Simulation summary

NV⁻ center in 3C-SiC with Sn at a side site under (+0.6, +0.6, 0)% strain / PBE (216 sites) / longitudinal zero-field splitting 996.5 MHz / ZFS parameter E 46.7 MHz